When electron transport in rhombohedral B36CMg3Si9 (R3m) is calculated with HSE06+SOC, the thermoelectric power at 300 K and a carrier density of 1e+18 cm⁻³ is -483 uV/K, the thermoelectric power at 300 K and a carrier density of 1e+19 cm⁻³ is -288 uV/K, the thermoelectric power at 300 K and a carrier density of 1e+20 cm⁻³ is -116 uV/K and the thermoelectric power at 300 K and a carrier density of 1e+21 cm⁻³ is -29 uV/K.
When rhombohedral Cd2Hg3Se5 (R3m) is calculated with PBEsol+D3(BJ), the atomic volume is 28 Å^3/atom.